First-principles data

With r2SCAN with HSE06 band edges, we obtain for a missing Si atom in triclinic RuSi4P4 (P1) (site 1a at 0.84 0.97 0.69) (remark: further charges may be stable) a unpaired electrons (charge +1) of 1, a unpaired electrons (charge 0) of 0.00, a unpaired electrons (charge -1) of 1, a unpaired electrons (charge -2) of 0.00 and a unpaired electrons (charge -3) of 1.
Calculations on orthorhombic ordered TlTe0.5S1.5 (Pnma) with r2SCAN+rVV10 shifted to the HSE06 gap yield a refractive index at 589 nm (along a) of 3.53, a refractive index at 589 nm (along b) of 4.00 and a refractive index at 589 nm (along c) of 3.64.
Calculations on tetragonal MgZr2TiC (P4/mmm) with r2SCAN yield an energy of formation of -0.39 eV per atom.
With r2SCAN, we obtain for trigonal ordered Mg0.5Zn0.5Se0.5S0.5 (P3m1) a largest Pockels coefficient of 1.74 pm/V, a largest n3r of 18.7 pm/V and a largest n3r over the permittivity along the field of 2.29 pm/V.
With HSE06+D3(BJ), we obtain for Ta incorporated on the Nb sublattice in orthorhombic NbTe5 (Cmcm) (1 in 6) (remark: doubtful: the cells may differ in a second way, such as a distortion that only some of them made, so their differences needn't come from the stated change) a density of states within about 0.4 eV of the Fermi level of 0.309 states/eV per atom.
Calculations on orthorhombic Ca2Ag5 (Ibam) with r2SCAN yield an energy of formation of -0.21 eV per atom.
With r2SCAN+rVV10, we obtain for amorphous Al2O3/SnO2-doped ZnO (9.9 mol% Al2O3 and 8.8 mol% SnO2) (remark: a learned potential made the glass) a harmonic heat capacity (100 K) of 0.232 J/(g K), a harmonic heat capacity (150 K) of 0.333 J/(g K), a harmonic heat capacity (200 K) of 0.411 J/(g K), a harmonic heat capacity (250 K) of 0.469 J/(g K), a harmonic heat capacity (300 K) of 0.511 J/(g K) and a harmonic heat capacity (400 K) of 0.566 J/(g K).
With HSE06 + spin-orbit coupling, we obtain for hexagonal Na2Se2 (sodium diselenide) (P6_3/mmc) a undoped carriers of each sign (900 K) of 2.5e+16 per cm³.
Calculations on interstitial Al in SrGa4O7 (C2/c) with r2SCAN (remark: with one Ga atom pushed out of its site, may include the filling of a band, with the framework broken) yield a binding energy of one added Al atom of -0.17 eV.
Calculations on monoclinic Mg6Ga3Sn (P2_1/c) with r2SCAN yield a mean Bader basin volume (Mg) of 8.5 Å³, a mean Bader basin volume (Ga) of 38.9 Å³ and a mean Bader basin volume (Sn) of 45.4 Å³.
With r2SCAN, we obtain for cubic ScMg3 (Pm-3m) a unscreened plasma energy of free electrons of 3.72 eV, a lowest plasmon of 11.49 eV, a plasmonic quality −ε1/ε2 at 633 nm of 0.38, a sunlight absorbed by an opaque piece of 36 %, a daylight through a 10 nm film of 33 % and a mean interband ε2 from 800 to 2500 nm of 41.
Calculations on the (110) surface of vacancy-ordered double perovskite Cs2SnCl6 (Fm-3m) (ending in 2 Cl over Cs2SnCl2, from the bulk band edges) with r2SCAN+rVV10 yield a surface ionization energy of 7.65 eV.